Task: estimate the r2SCAN+rVV10 result for C10H9BrRu [P21/m].
Answer: b-axis hole effective mass 11 m0, hole eff. mass (15° from a) 19 m0 and m* of holes at 15° from the normal to (001) 36 m0